Calculated properties

1. triclinic NpMnSrO5 in P-1, No. 2: HSE calculated min. direct gap 2.26 eV
2. orthorhombic Yb2O5C in Cmcm, No. 63: r²SCAN m_e*[010] 12 m₀, electron effective mass m_e* along the a direction 17 m₀